Simulation summary

rhombohedral Sr7Hf(BO3)6 (R-3, rhombohedral), O 1s photoelectron line, reference: IrO2, in space group 136 by DFT-r2SCAN => binding energy from the valence band top 528.83 eV, binding energy shift -1.17 eV, initial state part of the shift -3.68 eV, screening part of the shift 2.51 eV
3R-molybdenum ditelluride (R3m, rhombohedral), Te 3d5/2 photoelectron line by DFT-HSE06 => binding energy from the valence band top 569.34 eV
Zn4InGaO7 (P63/mmc), Ga 2p core level, reference: gallium, in space group 64 by DFT-r2SCAN => binding energy from the valence band top 1116.25 eV, binding energy shift -0.15 eV, initial state part of the shift -2.22 eV, screening part of the shift 2.07 eV
monoclinic SiS2 (silicon disulfide) (P2_1/c, monoclinic), Si 2p3/2 photoelectron line by DFT-HSE06 => binding energy from the valence band top 99.72 eV
monoclinic Gd3BiO3 (C2/m, monoclinic), O 1s photoelectron line, reference: IrO2, in space group 136 by DFT-r2SCAN => binding energy from the valence band top 530.81 eV, binding energy shift 0.81 eV, initial state part of the shift -0.06 eV, screening part of the shift 0.87 eV
chalcopyrite cadmium tin phosphide, Cd 3d photoelectron line, reference: cadmium, in space group 194 by DFT-r2SCAN => binding energy from the valence band top 404.43 eV, binding energy shift -0.77 eV, initial state part of the shift -1.33 eV, screening part of the shift 0.56 eV
zincite (zinc oxide), O 1s photoelectron line, reference: IrO2, in space group 136 by DFT-r2SCAN => binding energy from the valence band top 529.02 eV, binding energy shift -0.98 eV, initial state part of the shift -2.43 eV, screening part of the shift 1.44 eV
Bi2MgHfO6 (P21/c), Hf 4f core level, reference: hafnium, in space group 194 by DFT-r2SCAN => binding energy from the valence band top 14.26 eV, binding energy shift 0.06 eV, initial state part of the shift -1.67 eV, screening part of the shift 1.72 eV
K2P3 (Fddd), K 2p core level, reference: potassium, in space group 229 by DFT-r2SCAN => binding energy from the valence band top 293.46 eV, binding energy shift -1.14 eV, initial state part of the shift -1.85 eV, screening part of the shift 0.71 eV
pyrite-type GeN2, Ge 3d5/2 photoelectron line by DFT-HSE06 => binding energy from the valence band top 29.72 eV
trirutile magnesium bismuthate, O 1s photoelectron line, reference: IrO2, in space group 136 by DFT-r2SCAN => binding energy from the valence band top 527.54 eV, binding energy shift -2.46 eV, initial state part of the shift -2.97 eV, screening part of the shift 0.51 eV
trigonal Bi4As2Se3 (P-3m1, trigonal), Se 3d5/2 photoelectron line by DFT-HSE06 => binding energy from the valence band top 52.48 eV
hexagonal Ba5Ru2O10 (P6_3/mmc, hexagonal), Ba 3d photoelectron line, reference: barium, in space group 229 by DFT-r2SCAN => binding energy from the valence band top 778.64 eV, binding energy shift -1.86 eV, initial state part of the shift -3.47 eV, screening part of the shift 1.61 eV
wurtzite magnesium selenide, Mg 2p photoelectron line, reference: magnesium, in space group 194 by DFT-r2SCAN => binding energy from the valence band top 49.19 eV, binding energy shift -0.31 eV, initial state part of the shift -1.76 eV, screening part of the shift 1.45 eV
cubic InAl3As4 (P-43m, cubic), Al 2p3/2 photoelectron line by DFT-HSE06 => binding energy from the valence band top 72.77 eV
tetragonal CuBS2 (I-42d, tetragonal), Cu 2p3/2 photoelectron line by DFT-HSE06 => binding energy from the valence band top 929.79 eV
samarium aluminate perovskite, O 1s photoelectron line by DFT-HSE06 => binding energy from the valence band top 526.61 eV
BiGaO3 (Pcca), Bi 4f7/2 core level by DFT-HSE06 => binding energy from the valence band top 155.67 eV
tetradymite-type Bi2Te2Se (R-3m), Se 3d core level, reference: 2H-NbSe2, in space group 194 by DFT-r2SCAN => binding energy from the valence band top 53.17 eV, binding energy shift 0.07 eV, initial state part of the shift 0.06 eV, screening part of the shift 0.01 eV
orthorhombic Gd2TiO5, Ti 2p photoelectron line, reference: titanium, in space group 194 by DFT-r2SCAN => binding energy from the valence band top 454.95 eV, binding energy shift 1.15 eV, initial state part of the shift -0.91 eV, screening part of the shift 2.06 eV
PX-phase PTO, O 1s photoelectron line, reference: IrO2, in space group 136 by DFT-r2SCAN => binding energy from the valence band top 528.00 eV, binding energy shift -2.00 eV, initial state part of the shift -3.02 eV, screening part of the shift 1.02 eV